Calculated properties

At the r²SCAN + SOC level, Na5AgS3 (C2/c) shows a valence-band spin splitting of 0.00 meV, a spin-splitting coefficient αVB of 0.00 eV Å, a SOC-induced conduction-band spin splitting of 0.00 meV and a spin-splitting coefficient α for conduction electrons of 0.00 eV Å.

According to r²SCAN, Pd2InAl (Fm-3m) has an E_form of -0.7 eV per atom.

According to r²SCAN+rVV10, In2Se2S (C2/m) (300 K) has a median group velocity vg of the heat carriers in the most thermally resistive direction of 1.1 km/s and a median relaxation time of heat-carrying phonons along the lowest-κ direction of 36 ps.

At the HSE level, interstitial Ni in amorphous InGaZnO4 (remark: this method missed its lab check; a learned potential made the glass) shows a standard deviation of the site distribution of vertical levels for the +3 to +2 transition, referenced to the valence band top of 0.27 eV and a standard deviation of the site distribution of vertical levels for the +1 to +2 transition, referenced to the valence band top of 0.30 eV.